First-principles data

orthorhombic ordered Mg0.5Zn0.5Ag2SiS4 (space group Amm2); DFT (PBEsol) (remark: doubtful); hole conductivity effective mass (directional harmonic mean) 1.046 m0